DFT results

Crystal & Space group & Method & Result \\
\hline
Na₂Cs₂OAt₂ & I4/mmm, No. 139 & PET-MAD-S 1.6+D3(BJ) (machine-learned potential) & unit-cell volume 512.4 Å³; number of formula units Z 2 \\
potassium tetrasilicate (K₂Si₄O₉) & R3m, No. 160 & DFT-r2SCAN & unit-cell volume (hexagonal axes, 135 atoms) 2425 Å³ \\
CeMoF6 & P312 & r²SCAN+U & unit-cell volume 132.6 Å³; number of atoms in the cell 8 \\
GaRuCa₂N & P4/mmm, No. 123 & vdW-DF3-opt1 & unit-cell volume 90.92 Å³; number of atoms in the cell 5; volume per atom 18.18 Å³ \\
ZrVCrN₃ & P3m1, No. 156 & DFT-PBEsol & unit-cell volume 57.20 Å³; number of formula units Z 1 \\
GaCaGeH & P3m1, No. 156 & PW91 & unit-cell volume (4 atoms) 71.86 Å³ \\
W₂CuLaO₈ & P1̄, No. 2 & DFT-r2SCAN & unit-cell volume 326.4 Å³; number of atoms in the cell 24 \\
Cd₃Zr₂ & P4/nmm, No. 129 & DFT-PBEsol & unit-cell volume 207.0 Å³; number of formula units Z 2; volume per atom 20.70 Å³ \\
VMo2PtSe8 & P2/m & rev-vdW-DF2 & unit-cell volume 248.7 Å³; number of formula units Z 1; volume per atom 20.72 Å³ \\
AlCuMgH₆ & P4₂nm, No. 102 & DFT-r2SCAN & unit-cell volume (Z = 2) 154.1 Å³; volume per atom 8.560 Å³ \\
hexagonal moly disilicide & - & MACE-MPA-0 (machine-learned potential) & unit-cell volume (Z = 3) 121.2 Å³ \\
FeScB₄ & Pbam, No. 55 & DFT-r2SCAN & unit-cell volume (24 atoms) 205.4 Å³; volume per atom 8.560 Å³ \\
InFe₃O₆ & P3̄m1, No. 164 & r²SCAN+rVV10 & unit-cell volume (10 atoms) 110.4 Å³ \\
ZrTi3Si4 & Pmm2 & DFT-PBE & unit-cell volume 126.3 Å³; number of formula units Z 1; volume per atom 15.79 Å³ \\
Al₂Ni₄TiSc & Amm2, No. 38 & DFT-PBEsol & unit-cell volume 216.6 Å³; number of formula units Z 2; volume per atom 13.54 Å³ \\
ditantalum silicide (Ta₂Si) & I4/mcm, No. 140 & DFT-PBE & unit-cell volume 195.0 Å³; number of atoms in the cell 12 \\
Cd₅S₄Te & R3̄m, No. 166 & DFT-PBEsol & unit-cell volume (hexagonal axes) 633.6 Å³; number of formula units Z 3; volume per atom 21.12 Å³ \\
ScC & C2/c & DFT-r2SCAN & unit-cell volume 509.2 Å³; number of atoms in the cell 40; volume per atom 12.73 Å³ \\
Mg₅S₂Te₃ & I4̄m2, No. 119 & SCAN+rVV10 & unit-cell volume 567.0 Å³; number of formula units Z 2 \\
lead tetraborate (PbB₄O₇) & Pmn2₁, No. 31 & PET-OMat (a learned potential that was trained on PBE), at its own relaxed structure and not DFT's & unit-cell volume 211.9 Å³; number of formula units Z 2; volume per atom 8.830 Å³ \\
Ni₂ScP₂ & P3̄m1, No. 164 & DFT-r2SCAN & unit-cell volume 71.64 Å³; number of atoms in the cell 5; volume per atom 14.33 Å³ \\
La2NiRhO6 & C2/m & r²SCAN+U & unit-cell volume (20 atoms) 244.6 Å³ \\
RuCaO₄ & P1̄, No. 2 & DFT-r2SCAN & unit-cell volume 153.2 Å³; number of formula units Z 2 \\
ZnCu₂Ba₂Se₄ & Fddd, No. 70 & r²SCAN+rVV10 & unit-cell volume (Z = 8) 1938 Å³ \\